DFT results

Q: What does r2SCAN+rVV10 give for orthorhombic CsCu2NbSe4 (space group Ama2)?
A: The total spin moment per formula unit is 0.00 μB.

Q: What does LDA give for Mn2MoS2Se4 (space group P3m1) (remark: another spin order may be lower)?
A: The magnetic moment is 2.10 μB per formula unit.

Q: What does PBE give for Be3N2 (space group P63/mmc)?
A: The total magnetic moment per formula unit is 0.00 μB.

Q: What does r2SCAN give for orthorhombic TlAsO2 (space group Pbcm)?
A: The total spin moment is 0.00 μB per formula unit.

Task: estimate the r2SCAN+rVV10 result for orthorhombic YInW2N6 (space group Pmc21).
Answer: magnetic moment per formula unit 0.00 μB

Task: estimate the r2SCAN result for Ba2CuAu (space group P63/mmc).
Answer: magnetic moment per formula unit 0.00 μB

Q: What does r2SCAN+U give for orthorhombic Ni2HfO5 (space group Pbam)?
A: The total spin moment is 0.00 μB/formula unit.

Task: estimate the r2SCAN result for tetragonal TiPtAl5 (space group P4/mmm).
Answer: net moment 0.00 μB/formula unit

Task: estimate the r2SCAN+rVV10 result for BaRhIn2 (space group Cmcm).
Answer: total spin moment 0.00 μB per formula unit

Task: estimate the r2SCAN+rVV10 result for LiSiAsTe (space group Pca21).
Answer: total spin moment 0.00 μB per formula unit

Q: What does r2SCAN+rVV10 give for monoclinic Ru2P2Se (space group P21) (remark: the magnetic order is undecided)?
A: The total magnetic moment per formula unit is 0.00 μB.

Q: What does r2SCAN give for tetragonal CsGaPo2 (space group I4/mcm)?
A: The magnetic moment is 0.00 μB/formula unit.